Calculated properties

At the PBEsol+DMFT at 600 K, paramagnetic level, CuNi₃O₆ (space group P1) (double counting: following, bands: pbesol, kelvin: 600) shows a calculated paramagnetic-phase band gap from dynamical mean-field theory of 0.0 eV, a largest long-time local moment (z component, paramagnetic DMFT) of 0.88 Bohr magnetons and a largest DMFT instantaneous local moment m_inst along the spin quantisation axis of 1.38 Bohr magnetons. At the r2SCAN+DMFT at 600 K with a fixed double counting, paramagnetic level, CoZn₃ (space group I4/mmm) (double counting: fixed, kelvin: 600) shows a calculated paramagnetic-phase band gap from dynamical mean-field theory of 0.0 eV. According to r2SCAN+DMFT at 600 K, paramagnetic, Ni11Ir (space group P-3m1) (double counting: following, bands: r2scan, kelvin: 600) has a calculated paramagnetic-phase band gap from dynamical mean-field theory of 0.0 eV, a largest long-time local moment (z component, paramagnetic DMFT) of 0.31 Bohr magnetons and a largest DMFT instantaneous local moment m_inst along the spin quantisation axis of 1.02 Bohr magnetons. According to r2SCAN+DMFT at 600 K with a fixed double counting, paramagnetic, Fe₆ZnAlC₂ (space group R-3m) (double counting: fixed, bands: r2scan, kelvin: 600) has a calculated paramagnetic-phase band gap from dynamical mean-field theory of 0.0 eV, a largest long-time local moment (z component, paramagnetic DMFT) of 0.90 Bohr magnetons and a largest DMFT instantaneous local moment m_inst along the spin quantisation axis of 1.92 Bohr magnetons. At the r2SCAN+DMFT at 600 K with a fixed double counting, paramagnetic level, Ti₂(CN₂)₃ (space group P6₃22) (double counting: fixed, bands: r2scan, kelvin: 600) shows a calculated paramagnetic-phase band gap from dynamical mean-field theory of 0.0 eV. According to PBEsol+DMFT at 600 K with a fixed double counting, paramagnetic, NaNb6Se8 (space group P-3) has a calculated paramagnetic-phase band gap from dynamical mean-field theory of 0.0 eV, an effective mass enhancement from dynamical mean-field theory of 1.10, a linear specific-heat coefficient γ (DMFT, per f.u.) of 6.8 mJ/(mol K²), a largest DMFT instantaneous local moment m_inst along the spin quantisation axis of 1.66 Bohr magnetons and a largest long-time local moment (z component, paramagnetic DMFT) of 0.06 Bohr magnetons. At the r2SCAN+DMFT at 600 K with a fixed double counting, paramagnetic level, Heusler Co₂MnSi (space group Fm-3m) (double counting: fixed, kelvin: 600) shows a calculated paramagnetic-phase band gap from dynamical mean-field theory of 0.0 eV, a largest long-time local moment (z component, paramagnetic DMFT) of 3.23 Bohr magnetons and a largest DMFT instantaneous local moment m_inst along the spin quantisation axis of 3.45 Bohr magnetons. Measurements on Co2MnSi (full-Heusler, Fm-3m) find a band gap of 0 eV (metallic, no gap). According to r2SCAN+DMFT at 600 K with a fixed double counting, paramagnetic, MnOs (space group Pmma) has a calculated paramagnetic-phase band gap from dynamical mean-field theory of 0.0 eV, a largest DMFT instantaneous local moment m_inst along the spin quantisation axis of 2.18 Bohr magnetons and a largest long-time local moment (z component, paramagnetic DMFT) of 0.61 Bohr magnetons. According to PBEsol+DMFT at 600 K with a fixed double counting, paramagnetic, Ti₅Ge₄ (space group Pnma) has a calculated paramagnetic-phase band gap from dynamical mean-field theory of 0.0 eV, an effective mass enhancement from dynamical mean-field theory of 1.21, a linear specific-heat coefficient γ (DMFT, per f.u.) of 14.3 mJ/(mol K²), an instantaneous local moment from dynamical mean-field theory of 1.65 Bohr magnetons and a local magnetic moment at long times in dynamical mean-field theory of 0.15 Bohr magnetons. According to r2SCAN+DMFT at 600 K with U = 6 eV, paramagnetic, La3Mn4Sn4 (space group Immm) (u: 6.0, double counting: following, bands: r2scan, kelvin: 600) has a calculated paramagnetic-phase band gap from dynamical mean-field theory of 0.0 eV, a largest long-time local moment (z component, paramagnetic DMFT) of 4.49 Bohr magnetons and a largest DMFT instantaneous local moment m_inst along the spin quantisation axis of 4.56 Bohr magnetons. At the PBEsol+DMFT at 600 K with a fixed double counting, paramagnetic level, La₄Co₃RhGe₄ (space group P-42m) (double counting: fixed, kelvin: 600) shows a calculated paramagnetic-phase band gap from dynamical mean-field theory of 0.0 eV, an effective mass enhancement from dynamical mean-field theory of 2.00, a linear specific-heat coefficient γ (DMFT, per f.u.) of 52.4 mJ/(mol K²), a largest long-time local moment (z component, paramagnetic DMFT) of 0.60 Bohr magnetons and a largest DMFT instantaneous local moment m_inst along the spin quantisation axis of 1.53 Bohr magnetons. At the r2SCAN+DMFT at 600 K with a fixed double counting, paramagnetic level, L12 Fe₃Pt (double counting: fixed, bands: r2scan, kelvin: 600) shows a calculated paramagnetic-phase band gap from dynamical mean-field theory of 0.0 eV and a largest long-time local moment (z component, paramagnetic DMFT) of 1.90 Bohr magnetons. According to PBEsol+DMFT at 600 K with J = 0.69 eV and a fixed double counting, paramagnetic, antiperovskite MgCo₃C (space group Pm-3m) (j: 0.69, double counting: fixed, bands: pbesol, kelvin: 600) has a calculated paramagnetic-phase band gap from dynamical mean-field theory of 0.0 eV, an effective mass enhancement from dynamical mean-field theory of 1.84, a linear specific-heat coefficient γ (DMFT, per f.u.) of 21.7 mJ/(mol K²), a largest long-time local moment (z component, paramagnetic DMFT) of 0.32 Bohr magnetons and a largest DMFT instantaneous local moment m_inst along the spin quantisation axis of 1.40 Bohr magnetons. According to r2SCAN+DMFT at 600 K with a fixed double counting, paramagnetic, Ta₂WRe (space group Fm-3m) has a calculated paramagnetic-phase band gap from dynamical mean-field theory of 0.0 eV, an effective mass enhancement from dynamical mean-field theory of 1.06, an instantaneous local moment from dynamical mean-field theory of 1.674 Bohr magnetons and a local magnetic moment at long times in dynamical mean-field theory of 0.04 Bohr magnetons. According to r2SCAN+DMFT at 600 K with a fixed double counting, paramagnetic, Mn₂GaC MAX phase (double counting: fixed, kelvin: 600) has a calculated paramagnetic-phase band gap from dynamical mean-field theory of 0.0 eV and a largest DMFT instantaneous local moment m_inst along the spin quantisation axis of 2.38 Bohr magnetons. According to r2SCAN+DMFT at 600 K with a fixed double counting, paramagnetic, Sc₂MoFe₃ (space group P6₃/mmc) (double counting: fixed, bands: r2scan, kelvin: 600) has a calculated paramagnetic-phase band gap from dynamical mean-field theory of 0.0 eV, a largest long-time local moment (z component, paramagnetic DMFT) of 0.64 Bohr magnetons and a largest DMFT instantaneous local moment m_inst along the spin quantisation axis of 1.91 Bohr magnetons. According to r2SCAN+DMFT at 600 K with a fixed double counting, paramagnetic, VCrCo₂Si₂ (space group P2₁/m) (double counting: fixed, bands: r2scan, kelvin: 600) has a calculated paramagnetic-phase band gap from dynamical mean-field theory of 0.0 eV and a largest long-time local moment (z component, paramagnetic DMFT) of 1.07 Bohr magnetons. At the r2SCAN+DMFT at 600 K with a fixed double counting, paramagnetic level, V₂ZnC MAX phase shows a calculated paramagnetic-phase band gap from dynamical mean-field theory of 0.0 eV, an effective mass enhancement from dynamical mean-field theory of 1.20, a linear specific-heat coefficient γ (DMFT, per f.u.) of 4.5 mJ/(mol K²), a largest DMFT instantaneous local moment m_inst along the spin quantisation axis of 1.79 Bohr magnetons and a largest long-time local moment (z component, paramagnetic DMFT) of 0.10 Bohr magnetons. At the PBEsol+DMFT at 600 K, paramagnetic level, Li₃CrTi₄N₈ (space group C2/m) (double counting: following, bands: pbesol, kelvin: 600) shows a calculated paramagnetic-phase band gap from dynamical mean-field theory of 0.0 eV. According to PBEsol+DMFT at 600 K with a fixed double counting, paramagnetic, Cr3NiSi4 (space group R3) (double counting: fixed, bands: pbesol, kelvin: 600) has a calculated paramagnetic-phase band gap from dynamical mean-field theory of 0.0 eV, an effective mass enhancement from dynamical mean-field theory of 1.55, a linear specific-heat coefficient γ (DMFT, per f.u.) of 28.1 mJ/(mol K²), a largest long-time local moment (z component, paramagnetic DMFT) of 0.58 Bohr magnetons and a largest DMFT instantaneous local moment m_inst along the spin quantisation axis of 2.03 Bohr magnetons. According to r2SCAN+DMFT at 600 K with a fixed double counting, paramagnetic, Mn₄Al₃Si₅ (space group C2) (double counting: fixed, bands: r2scan, kelvin: 600) has a calculated paramagnetic-phase band gap from dynamical mean-field theory of 0.0 eV, an effective mass enhancement from dynamical mean-field theory of 1.45, a linear specific-heat coefficient γ (DMFT, per f.u.) of 35.5 mJ/(mol K²), a largest long-time local moment (z component, paramagnetic DMFT) of 0.51 Bohr magnetons and a largest DMFT instantaneous local moment m_inst along the spin quantisation axis of 1.87 Bohr magnetons. According to PBEsol+DMFT at 600 K with a fixed double counting, paramagnetic, Ga₃TiS₆ (space group P-31m) (double counting: fixed, bands: pbesol, kelvin: 600) has a calculated paramagnetic-phase band gap from dynamical mean-field theory of 0.0 eV, an effective mass enhancement from dynamical mean-field theory of 2.11, a linear specific-heat coefficient γ (DMFT, per f.u.) of 30.4 mJ/(mol K²), a largest long-time local moment (z component, paramagnetic DMFT) of 0.70 Bohr magnetons and a largest DMFT instantaneous local moment m_inst along the spin quantisation axis of 1.55 Bohr magnetons. At the PBEsol+DMFT at 600 K with a fixed double counting, paramagnetic level, Ta2Mn3Ru (space group P63/mmc) shows a calculated paramagnetic-phase band gap from dynamical mean-field theory of 0.0 eV, an effective mass enhancement from dynamical mean-field theory of 1.70, a linear specific-heat coefficient γ (DMFT, per f.u.) of 42.7 mJ/(mol K²), a largest DMFT instantaneous local moment m_inst along the spin quantisation axis of 2.25 Bohr magnetons and a local magnetic moment at long times in dynamical mean-field theory of 0.92 Bohr magnetons. According to PBEsol+DMFT at 600 K with U = 7.9 eV and a fixed double counting, paramagnetic, Co₉Si (space group R-3m) (u: 7.9, double counting: fixed, bands: pbesol, kelvin: 600) has a calculated paramagnetic-phase band gap from dynamical mean-field theory of 0.0 eV, an effective mass enhancement from dynamical mean-field theory of 4.01, a linear specific-heat coefficient γ (DMFT, per f.u.) of 397.7 mJ/(mol K²), a largest long-time local moment (z component, paramagnetic DMFT) of 1.46 Bohr magnetons and a largest DMFT instantaneous local moment m_inst along the spin quantisation axis of 1.81 Bohr magnetons.